Computed values

Q: What does LAK give for YTl$_2$BiS$_4$ (space group P2/m)?
A: The cell volume V (Z = 1) is 226.4 Å³.

Task: estimate the PBE+D3(BJ) result for chalcopyrite AgInSe2 (space group I-42d).
Answer: volume of the conventional unit cell (Z = 4) 445.6 Å³

Task: estimate the PBEsol result for Ga4Al4As6BiSb (space group Pm).
Answer: cell volume (16 atoms) 394.3 Å³ and volume per atom 24.64 Å³

Task: estimate the PET-OMat-S (machine-learned potential) result for ordered SnS$_{0.2}$Se$_{0.8}$ (space group R-3m).
Answer: unit-cell volume (hexagonal axes) 815.8 Å³ and number of atoms in the cell 30

Q: What does LDA give for Ga$_3$PAs$_2$ (space group P3m1)?
A: The unit cell volume is 254.9 Å³ and the number of atoms in the cell is 12.

Task: estimate the optB88-vdW result for Mg$_2$La$_3$In (space group Cmmm).
Answer: volume of the conventional unit cell (Z = 2) 368.0 Å³

Task: estimate the r2SCAN result for Ni$_4$Pd$_5$Ag (space group P4/mmm).
Answer: cell volume (10 atoms) 135.3 Å³ and volume per atom 13.53 Å³

Task: estimate the r2SCAN result for BaPdHgGa (space group R3m).
Answer: cell volume (hexagonal axes, 12 atoms) 313.5 Å³

Q: What does PBEsol give for KZnAs (space group P6$_3$/mmc)?
A: The cell volume is 154.7 Å³, the number of formula units Z is 2 and the volume per atom is 25.78 Å³.

Task: estimate the r2SCAN result for TiRh$_4$Zn$_2$In (space group P4/mmm).
Answer: unit cell volume 114.8 Å³ and number of formula units Z 1

Task: estimate the r2SCAN result for Sc$_2$OsTl (space group P4/mmm).
Answer: volume of the unit cell 78.96 Å³ and number of atoms in the cell 4

Q: What does MACE-MPA-0 (machine-learned potential) give for Sc3SeO2 (space group Immm)?
A: The unit cell volume (12 atoms) is 169.3 Å³ and the volume per atom is 14.11 Å³.

Q: What does r2SCAN give for CdIn4As4Se (space group R3m)?
A: The volume of the unit cell (hexagonal axes, Z = 3) is 857.8 Å³.

Q: What does HSE06 give for Ta2PtAg3 (space group R-3m)?
A: The unit cell volume (hexagonal axes) is 309.7 Å³ and the number of atoms in the cell is 18.

Task: estimate the HSE06 result for NaCuSe (space group P-6m2).
Answer: cell volume 62.48 Å³ and number of formula units Z 1

Task: estimate the r2SCAN result for TcAl (space group P4/mmm).
Answer: unit cell volume (2 atoms) 28.52 Å³

Task: estimate the r2SCAN result for Ni2V2O7 (space group C2/c) (remark: not the ground state).
Answer: cell volume V 573.8 Å³ and number of atoms in the cell 44

Task: estimate the rigid-ion Morse (force field) result for BaSrTi2O6 (space group Amm2) (remark: doubtful).
Answer: unit cell volume (20 atoms) 249.0 Å³ and volume per atom 12.45 Å³

Q: What does PBE give for PbSiF$_6$ (space group P312)?
A: The unit-cell volume is 124.2 Å³ and the number of atoms in the cell is 8.

Task: estimate the r²SCAN+rVV10 result for Ru3Pt (space group Pmm2).
Answer: unit cell volume (Z = 1) 55.43 Å³ and volume per atom 13.86 Å³

Task: estimate the r²SCAN+rVV10 result for Bi$_2$Se$_2$S (space group Pnma).
Answer: volume of the conventional unit cell (Z = 4) 542.0 Å³

Q: What does r2SCAN give for Sc$_3$GaInN$_5$ (space group Fmm2)?
A: The cell volume (40 atoms) is 456.2 Å³.

Task: estimate the HSE06 result for MgYCuP$_2$ (space group Cm).
Answer: unit cell volume (Z = 2) 189.8 Å³ and volume per atom 18.98 Å³

Q: What does r²SCAN+rVV10 give for Tl4Ta2S11 (space group P-1)?
A: The unit cell volume is 865.3 Å³ and the number of formula units Z is 2.

Q: What does PBE give for Cr3Si-type Ta$_3$Si?
A: The unit cell volume is 134.7 Å³ and the number of formula units Z is 2.

Task: estimate the PBEsol result for MgHgZnTe$_3$ (space group Imm2).
Answer: unit cell volume (12 atoms) 381.8 Å³

Task: estimate the rigid-ion Morse (force field) result for Ba$_3$SrO$_4$ (space group Cmmm).
Answer: unit-cell volume 317.3 Å³ and number of formula units Z 2

Q: What does LAK give for Rb$_2$Mg$_2$PAs (space group P4mm)?
A: The unit cell volume is 166.2 Å³ and the number of formula units Z is 1.

Q: What does HISS give for BaAuGa (space group Pnma)?
A: The volume of the conventional unit cell (Z = 4) is 312.8 Å³.

Q: What does HSE06 give for In2Ga2AsP2Sb (space group P2)?
A: The unit cell volume is 206.5 Å³ and the number of formula units Z is 1.

Task: estimate the PBEsol result for Ti$_3$CN$_2$ (space group C2/m).
Answer: volume of the conventional unit cell 227.4 Å³ and number of formula units Z 4

Task: estimate the HSE06+D3 result for HgCdTeSe (space group R3m).
Answer: unit-cell volume (hexagonal axes) 367.2 Å³ and number of formula units Z 3